First-principles data

Crystal  Symmetry  Functional  Formation energy [eV per atom]
Mg1 N2 V1  R-3m  r²SCAN+D3(BJ)-ATM  -1.20